Computed values

With r²SCAN, we obtain for AgF4Na [No. 140] a density of 4.35 g/cm³, an energy above competing phases of -87 meV/atom and a cohesive energy of 3.13 eV/atom. When it is measured, the density is 4.23 g/cm³ (KBrF4 type, powder, X-ray density). With r²SCAN, we obtain for CuIr [P-3m1] a computed band gap of 0.00 eV.